At the r2SCAN meta-GGA level, tetragonal Pt12 Si5 (I4/m) shows a formation energy of -0.58 eV per atom.

At the r2SCAN meta-GGA level, orthorhombic Mo14 Nb1 Sc1 (Cmmm) shows a formation energy of 0.00 eV per atom.

According to PET-OMAD-S (machine-learned potential), rhombohedral Al2 Mo3 Ru3 (R32) has a formation energy of -0.17 eV per atom.

At the DFT (PBEsol) level, tetragonal La2 N1 Sc1 Sn1 (P4/mmm) shows a formation energy of -1.07 eV per atom.